Calculated properties

- melt-quenched amorphous Ge-Te-S (37 at.% Te and 15 at.% S, balance Ge): r2SCAN+rVV10 (remark: a learned potential made the glass) density 5.090 g/cm3, modulus of elasticity 30.550 GPa, average atomic coordination 2.943, mean bond length 2.626 Å, ΔE<sub>f</sub> -0.007 eV per atom
- La5Ru2Au (I4/mcm): r²SCAN imaginary part of the interband dielectric function at 0.5 eV 105, imaginary part of the interband dielectric function at 0.75 eV 64, imaginary part of the interband dielectric function at 1 eV 50, imaginary part of the interband dielectric function at 1.25 eV 37, imaginary part of the interband dielectric function at 1.5 eV 30, imaginary part of the interband dielectric function at 2 eV 22
- K<sub>2</sub>TlVSe<sub>4</sub> (I-42m), at p = 1.5 GPa: r²SCAN static dielectric constant 13
- K2PrBr5 (Pnma): r2SCAN+rVV10 average on-site harmonic force constant for potassium 27 N/m, average on-site harmonic force constant for praseodymium 128 N/m, average on-site harmonic force constant for bromine 51 N/m
- Pb3Zn3(TeO6)(PO4)2 (P321): r²SCAN Pb-projected mean phonon frequency 73 cm⁻¹, Zn-projected mean phonon frequency 188 cm⁻¹, P-projected mean phonon frequency 622 cm⁻¹, Te-projected mean phonon frequency 259 cm⁻¹, O-projected mean phonon frequency 463 cm⁻¹
- PtTiF6 (C2/m): r2SCAN+rVV10 K<sub>0</sub> 38 GPa
- BaYCuSe<sub>3</sub> (Cmcm), selenium vacancy (V<sub>Se</sub>), Wyckoff position 8f (0, 0.36, 0.56), at the chemical potential limit most favorable to the defect: r2SCAN+rVV10 with HSE06 band edges (remark: further charges may be stable) formation energy in the +2 charge state with the Fermi level at the valence band maximum 0.82 eV, formation energy in the +1 charge state with the Fermi level at the valence band maximum 1.74 eV, formation energy in the 0 charge state with the Fermi level at the valence band maximum 2.89 eV
- HfTe<sub>5</sub> (Cm), 2D slab, 3 ML: LDA cleaving energy 0.2 J m-2